Simulation summary

Formula	Symmetry	Case	Method	Energy to give off solid RhF5 [eV per formula unit of RhF₅]	Mass of RhF₅ liberated in step 1 per unit mass of starting material [%]
RhLiF₆	R3̄, #148	species: RhF5	r²SCAN	0.58	88.4